| Compound | Symmetry | Case | Theory | Remark | Result |
|---|---|---|---|---|---|
| tetragonal FeNiPd | I4mm, tetragonal | - | r²SCAN | metallic, and in good metals electrons carry most of the heat | ratio of bulk modulus to shear modulus 2.81; longitudinal speed of sound 5.34 km s⁻¹; transverse elastic wave velocity v_t 2.62 km s⁻¹; average acoustic velocity 2.95 km s⁻¹; Debye temperature θ_D 377 K; κ_min 1.1 W/(m·K) |
| rock salt strontium monoselenide | Fm-3m, cubic | point defect Se_i, in the growth regime where the defect forms most readily | r²SCAN+rVV10 with HSE06 band edges | - | defect formation energy ΔH_D,q (q = +2, E_F = E_V) 1.36 eV; defect formation energy ΔH_D,q (q = +1, E_F = E_V) 1.52 eV; defect formation energy ΔH_D,q (q = 0, E_F = E_V) 1.88 eV; defect formation energy ΔH_D,q (q = -2, E_F = E_V) 7.83 eV |
| wurtzite indium mononitride | P63mc, hexagonal | point defect O_N, host decomposition products as atomic reservoirs | r²SCAN with HSE06 band edges | further charges may be stable; Its formation energy is below zero at every Fermi level, so either the crystal takes up this defect in bulk, or a competing phase that would limit it isn't listed | defect formation energy ΔH_D,q (q = +1, E_F = E_V) -1.36 eV; defect formation energy ΔH_D,q (q = 0, E_F = E_V) -0.69 eV |
| beta-barium fluorozirconate | - | under biaxial strain of -1.5% in the (001) plane | DD-r²SCANH | - | computed energy gap 11.89 eV |
| tetragonal GeMoO6Sn | P42nm, tetragonal | - | r²SCAN | - | avg. spin mag. moment per Mo (own + induced) 2 μB |
| monoclinic BaIn2P2 | P2/m, monoclinic | - | r²SCAN+rVV10 | - | computed energy gap 0.91 eV |
| orthorhombic Cs2Se3Zr | Cmcm, orthorhombic | - | r²SCAN + spin-orbit coupling | - | relaxation-time-normalized electrical conductivity of the undoped crystal at 900 K 0.00043 ×10¹⁸ per Ω m s |
| spinel cobalt orthogermanate(100) slab | - | slab: large | learned potential, on a structure that it relaxed and DFT didn't | - | ML-potential ΔE_ads(COOH) on the ML-relaxed, not DFT-relaxed, structure -1.08 eV; ML-potential ΔE_ads(HCOO) on the ML-relaxed, not DFT-relaxed, structure -1.53 eV; MLIP adsorption energy difference (COOH minus HCOO) on an MLIP-relaxed structure without DFT relaxation 0.45 eV |
| NbCrSi3C5 | P3m1 | - | GGA-PBEsol | - | calculated density 4.338 g/cm^3; mean nearest-neighbor separation 1.906 Å; cell length a 3.114 Å; lattice constant c 13.18 Å; mean Cr-site bond distance (CN = 4) 1.906 Å |
| orthorhombic indium orthovanadate | - | point defect Va_In | r²SCAN with HSE06 band edges | - | (0/-) CTL above the VBM 1.37 eV; (0/-) CTL below the CBM 3.34 eV; (2-/3-) CTL above the VBM 2.00 eV; (2-/3-) CTL below the CBM 2.71 eV |
| rhombohedral Rb3Te8ThTm3 | R-3m, rhombohedral | - | r²SCAN+rVV10 | - | ab-plane effective electron mass 0.64 mₑ; electron effective mass along [001] 0.91 mₑ |
| KRbU2O6 | Fm-3m | +3% uniaxial strain along [111] | HSE | doubtful: the result may have an error that comes from the set-up or the analysis | absorption edge at α = 10 μm⁻¹ 6.050 eV; R(589 nm) 11.25 %; real part of the complex refractive index at 589 nm 2.009; Im(ñ) at 589 nm 0.000; real part of the complex refractive index at 193 nm 2.795; Im(ñ) at 193 nm 0.479 |
| orthorhombic AlSr2Zn5 | Cmcm, orthorhombic | - | r²SCAN | - | intensity reflection coefficient at 450 nm 54 %; intensity reflection coefficient at 550 nm 66 %; intensity reflection coefficient at 633 nm 68 %; intensity reflection coefficient at 650 nm 68 % |
| GaO | P41212 | Cl on O's site, in the growth that favours it most | r²SCAN with HSE06 band edges | - | defect formation energy E^f for a mid-gap Fermi level 1.26 eV |
| spinel magnesium chromite | - | - | PBEsol+U | - | ω_LO,max 711 cm⁻¹ |
| monoclinic Ga2In3N8Sc3 | P2/m, monoclinic | under biaxial strain of +1.2% in the (010) plane | GGA-PBEsol | - | average volume per atom 11.5 Å³/atom |